Q: What does PBEsol give for intermetallic TiTaRe$_2$ (P4mm)?
A: The volumetric mass density is 16.21 g/cc, the average nearest-neighbour interatomic distance is 2.699 angstrom, the lattice parameter along the a axis is 3.119 angstrom, the c-axis length is 6.329 angstrom and the Re-site bond distance averaged over the first neighbor shell is 2.818 angstrom.

Task: estimate the r²SCAN result for lutetium sesquioxide (Lu$_2$O$_3$) (R$\bar{3}$c).
Answer: net spin moment 0.0 μB per atom

Q: What does r2SCAN+rVV10 give for spinel ZnCr$_2$Se$_4$?
A: The volumetric mass density is 5.58 g/cc, the energy above the convex hull of competing phases is -31 meV/atom and the cohesive energy of the solid is 3.72 eV/atom.
Experimentally, it has a density of 5.49 g/cm³ (spinel, pycnometric).

Q: What does HSE06 give for the barium lead titanium oxide Ba$_2$PbTiO$_6$ (R$\bar{3}$m)?
A: The calculated E$_g$^dir is 2.43 eV and the calculated fundamental gap including spin–orbit effects is 2.42 eV.